According to PBEsol with the coupling to phonons, ZrTaC2 (#166) has a linear specific heat coefficient of 4.04 mJ/(mol K²). At the PBEsol with the coupling to phonons level, V6RhCu (#200) shows a linear specific heat coefficient of 24.26 mJ/(mol K²).